{"formula": "BaZrAs2", "sg": "R3m", "xc": "r2SCAN+rVV10", "Ba 5d projected DOS at the Fermi level (states/eV per Ba atom)": 0.15, "Zr 4d projected DOS at the Fermi level (states/eV per Zr atom)": 0.20, "As 4s projected DOS at the Fermi level (states/eV per As atom)": 0.001, "As 4p projected DOS at the Fermi level (states/eV per As atom)": 0.15}
{"formula": "HfZrTiNi2Pd2As4", "sg": "Pm", "xc": "DFT-r2SCAN", "As 4p projected DOS at the Fermi level (states/eV per As atom)": 0.065}
{"formula": "LaCuGa5", "sg": "P4/mmm", "xc": "DFT-r2SCAN", "La 5d projected DOS at the Fermi level (states/eV per La atom)": 0.40, "La 4f projected DOS at the Fermi level (states/eV per La atom)": 0.15, "Cu 3d projected DOS at the Fermi level (states/eV per Cu atom)": 0.14, "Ga 4s projected DOS at the Fermi level (states/eV per Ga atom)": 0.079, "Ga 4p projected DOS at the Fermi level (states/eV per Ga atom)": 0.30}
{"formula": "Fe5Ni6Zn", "sg": "Immm", "xc": "DFT-r2SCAN", "Fe 3d projected DOS at the Fermi level (states/eV per Fe atom)": 0.65, "Ni 3d projected DOS at the Fermi level (states/eV per Ni atom)": 0.38, "Zn 3d projected DOS at the Fermi level (states/eV per Zn atom)": 0.019}
{"formula": "Ta2CSb2", "sg": "R-3m", "xc": "r2SCAN+rVV10", "Ta 5d projected DOS at the Fermi level (states/eV per Ta atom)": 0.63, "C 2p projected DOS at the Fermi level (states/eV per C atom)": 0.070, "Sb 5s projected DOS at the Fermi level (states/eV per Sb atom)": 0.018, "Sb 5p projected DOS at the Fermi level (states/eV per Sb atom)": 0.34}
{"formula": "Ni2Cu", "sg": "P-3m1", "xc": "DFT-r2SCAN", "Ni 3d projected DOS at the Fermi level (states/eV per Ni atom)": 1.45, "Cu 3d projected DOS at the Fermi level (states/eV per Cu atom)": 0.18}
{"formula": "Sr6Ag5In", "sg": "Immm", "xc": "DFT-r2SCAN", "Sr 4d projected DOS at the Fermi level (states/eV per Sr atom)": 0.83, "Ag 4d projected DOS at the Fermi level (states/eV per Ag atom)": 0.036, "In 5s projected DOS at the Fermi level (states/eV per In atom)": 0.031, "In 5p projected DOS at the Fermi level (states/eV per In atom)": 1.02}
{"formula": "Cu5Au2Zn4", "sg": "C2/m", "xc": "DFT-r2SCAN", "Cu 3d projected DOS at the Fermi level (states/eV per Cu atom)": 0.089, "Au 5d projected DOS at the Fermi level (states/eV per Au atom)": 0.066, "Zn 3d projected DOS at the Fermi level (states/eV per Zn atom)": 0.007}
{"formula": "Pt2NbGa", "sg": "P63/mmc", "xc": "DFT-r2SCAN", "Pt 5d projected DOS at the Fermi level (states/eV per Pt atom)": 0.43, "Nb 4d projected DOS at the Fermi level (states/eV per Nb atom)": 1.30, "Ga 4s projected DOS at the Fermi level (states/eV per Ga atom)": 0.046, "Ga 4p projected DOS at the Fermi level (states/eV per Ga atom)": 0.31}
{"formula": "BaTe6", "sg": "P21/m", "xc": "r2SCAN+rVV10", "Ba 5d projected DOS at the Fermi level (states/eV per Ba atom)": 0.045, "Te 5s projected DOS at the Fermi level (states/eV per Te atom)": 0.012, "Te 5p projected DOS at the Fermi level (states/eV per Te atom)": 0.28}
{"formula": "Ag6TeSe2", "sg": "C2/c", "xc": "DFT-r2SCAN", "Ag 4d projected DOS at the Fermi level (states/eV per Ag atom)": 0.006, "Te 5s projected DOS at the Fermi level (states/eV per Te atom)": 0.001, "Te 5p projected DOS at the Fermi level (states/eV per Te atom)": 0.036, "Se 4p projected DOS at the Fermi level (states/eV per Se atom)": 0.033}
{"formula": "ScFe2Pd8", "sg": "C2/m", "xc": "DFT-r2SCAN", "Sc 3d projected DOS at the Fermi level (states/eV per Sc atom)": 0.35, "Fe 3d projected DOS at the Fermi level (states/eV per Fe atom)": 0.86, "Pd 4d projected DOS at the Fermi level (states/eV per Pd atom)": 0.24}
{"formula": "Sr2Pd5Ga5", "sg": "Pmmm", "xc": "DFT-r2SCAN", "Sr 4d projected DOS at the Fermi level (states/eV per Sr atom)": 0.39, "Pd 4d projected DOS at the Fermi level (states/eV per Pd atom)": 0.26, "Ga 4s projected DOS at the Fermi level (states/eV per Ga atom)": 0.041, "Ga 4p projected DOS at the Fermi level (states/eV per Ga atom)": 0.50}
{"formula": "Au4Zn3Al", "sg": "I4/mmm", "xc": "DFT-r2SCAN", "Au 5d projected DOS at the Fermi level (states/eV per Au atom)": 0.053, "Zn 3d projected DOS at the Fermi level (states/eV per Zn atom)": 0.005, "Al 3p projected DOS at the Fermi level (states/eV per Al atom)": 0.28}
{"formula": "Y5BiSb4", "sg": "Immm", "xc": "r2SCAN+rVV10", "Y 4d projected DOS at the Fermi level (states/eV per Y atom)": 0.13, "Bi 6s projected DOS at the Fermi level (states/eV per Bi atom)": 0.00, "Bi 6p projected DOS at the Fermi level (states/eV per Bi atom)": 0.098, "Sb 5s projected DOS at the Fermi level (states/eV per Sb atom)": 0.00, "Sb 5p projected DOS at the Fermi level (states/eV per Sb atom)": 0.080}
{"formula": "PuCoBC", "sg": "P4/nmm", "xc": "DFT-r2SCAN", "Pu 6d projected DOS at the Fermi level (states/eV per Pu atom)": 0.23, "Pu 5f projected DOS at the Fermi level (states/eV per Pu atom)": 1.59, "Co 3d projected DOS at the Fermi level (states/eV per Co atom)": 0.53, "B 2p projected DOS at the Fermi level (states/eV per B atom)": 0.17, "C 2p projected DOS at the Fermi level (states/eV per C atom)": 0.16}
{"formula": "Mn3Rh4Si", "sg": "I4/mmm", "xc": "DFT-r2SCAN", "Mn 3d projected DOS at the Fermi level (states/eV per Mn atom)": 0.52, "Rh 4d projected DOS at the Fermi level (states/eV per Rh atom)": 0.54, "Si 3p projected DOS at the Fermi level (states/eV per Si atom)": 0.10}
{"formula": "Ba3Zn2In4", "sg": "C2/m", "xc": "DFT-r2SCAN", "Ba 5d projected DOS at the Fermi level (states/eV per Ba atom)": 0.23, "Zn 3d projected DOS at the Fermi level (states/eV per Zn atom)": 0.002, "In 5s projected DOS at the Fermi level (states/eV per In atom)": 0.023, "In 5p projected DOS at the Fermi level (states/eV per In atom)": 0.16}
{"formula": "SrCuAu2", "sg": "R-3m", "xc": "DFT-r2SCAN", "Sr 4d projected DOS at the Fermi level (states/eV per Sr atom)": 0.30, "Cu 3d projected DOS at the Fermi level (states/eV per Cu atom)": 0.075, "Au 5d projected DOS at the Fermi level (states/eV per Au atom)": 0.046}
{"formula": "Zr6TiNb", "sg": "I4/mmm", "xc": "DFT-r2SCAN", "Zr 4d projected DOS at the Fermi level (states/eV per Zr atom)": 1.22, "Ti 3d projected DOS at the Fermi level (states/eV per Ti atom)": 1.04, "Nb 4d projected DOS at the Fermi level (states/eV per Nb atom)": 1.15}
{"formula": "Cs3PaPu2Se6", "sg": "C2/m", "xc": "r2SCAN+rVV10", "Pa 6d projected DOS at the Fermi level (states/eV per Pa atom)": 0.38, "Pa 5f projected DOS at the Fermi level (states/eV per Pa atom)": 0.78, "Pu 6d projected DOS at the Fermi level (states/eV per Pu atom)": 0.21, "Pu 5f projected DOS at the Fermi level (states/eV per Pu atom)": 3.96, "Se 4p projected DOS at the Fermi level (states/eV per Se atom)": 0.025}
{"formula": "La4InGe", "sg": "C2/c", "xc": "DFT-r2SCAN", "La 5d projected DOS at the Fermi level (states/eV per La atom)": 0.87, "La 4f projected DOS at the Fermi level (states/eV per La atom)": 0.084, "In 5s projected DOS at the Fermi level (states/eV per In atom)": 0.020, "In 5p projected DOS at the Fermi level (states/eV per In atom)": 0.37, "Ge 4s projected DOS at the Fermi level (states/eV per Ge atom)": 0.020, "Ge 4p projected DOS at the Fermi level (states/eV per Ge atom)": 0.23}
{"formula": "Zr2Cu3AuAl2", "sg": "P3m1", "xc": "DFT-r2SCAN", "Zr 4d projected DOS at the Fermi level (states/eV per Zr atom)": 0.80, "Cu 3d projected DOS at the Fermi level (states/eV per Cu atom)": 0.10, "Au 5d projected DOS at the Fermi level (states/eV per Au atom)": 0.12, "Al 3p projected DOS at the Fermi level (states/eV per Al atom)": 0.37}
{"formula": "Ca2Zn3Ge", "sg": "Pmc21", "xc": "DFT-r2SCAN", "Ca 3d projected DOS at the Fermi level (states/eV per Ca atom)": 0.40, "Zn 3d projected DOS at the Fermi level (states/eV per Zn atom)": 0.006, "Ge 4s projected DOS at the Fermi level (states/eV per Ge atom)": 0.017, "Ge 4p projected DOS at the Fermi level (states/eV per Ge atom)": 0.22}